Crystal & Symmetry & Method & Unit cell volume [Å³] & Number of formula units Z \\
\hline
SnGeSi6 & P-42m & LDA & 173.8 & 1 \\